Simulation summary

When a (001)-oriented CdAl2PoTe3 surface (Cm, no. 8) is calculated with r²SCAN+rVV10, the surface ionization potential (semilocal DFT) is 4.89 eV and the surface electron affinity at the semilocal level is 3.28 eV. We ran DFT-r2SCAN on Na2TiN2 (C2/c) (temperature: 300) and found that its lattice thermal conductivity along the most conductive direction at 300 K (BTE, r2SCAN) is 13.12 W m⁻¹ K⁻¹, its smallest eigenvalue of the κL tensor at 300 K (r2SCAN-BTE) is 3.44 W m⁻¹ K⁻¹, its max/min LTC anisotropy at 300 K (DFT-r2SCAN + BTE) is 3.81, its isotopically pure average lattice thermal conductivity at 300 K (r2SCAN, BTE) is 6.87 W m⁻¹ K⁻¹, its mean phonon Γ/ω at 300 K (r2SCAN BTE) is 2.9 % and its phonon MFP at 50% of cumulative κL at 300 K from the Boltzmann transport equation with r2SCAN is 9.0 nm. We ran DFT-PBEsol on chalcopyrite NaPN2 (I-42d) (+3% biaxial strain in the (001) plane) and found that its lowest optical phonon frequency at Γ (imaginary shown as negative) is 144.7 cm⁻¹, its directionally averaged lattice thermal conductivity κL at 300 K is 13.84 W m⁻¹ K⁻¹, its κph(300 K) perpendicular to the c axis is 15.18 W m⁻¹ K⁻¹, its lattice thermal conductivity in the c direction at 300 K is 11.17 W m⁻¹ K⁻¹ and its mean κ_lat of the monoisotopic crystal at T = 300 K is 13.85 W m⁻¹ K⁻¹. We ran r²SCAN+U on FeCrO3(PO4) (P21, no. 4) and found that its mean atomic volume is 14.0 Å^3/atom.